Computed values

Formula	Space group	Theory	Density of states at the Fermi level with spin-orbit coupling [per eV per atom]
Pd$_{2}$Te	I4/mmm, no. 139	r2SCAN meta-GGA	0.48